{"formula": "ordered In0.5Al0.5Sb", "sg": "Pmm2, No. 25", "xc": "DFT-PBEsol", "G_VRH [GPa]": 24.51, "aggregate Young's modulus Y (VRH) [GPa]": 62.89, "Poisson's ratio from the Hill-averaged bulk and shear moduli": 0.283, "Vickers hardness (empirical model) [GPa]": 3.701, "longitudinal wave velocity of the polycrystalline aggregate [km s⁻¹]": 4.014}
{"formula": "ordered In0.2Al0.8N", "sg": "Imm2, No. 44", "xc": "PET-OMAD-S (machine-learned potential)", "G_VRH [GPa]": 95.14, "aggregate Young's modulus Y (VRH) [GPa]": 242.7, "Poisson's ratio from the Hill-averaged bulk and shear moduli": 0.275, "Vickers hardness (empirical model) [GPa]": 14.37, "longitudinal wave velocity of the polycrystalline aggregate [km s⁻¹]": 8.465, "transverse elastic wave velocity in the polycrystal [km s⁻¹]": 4.714}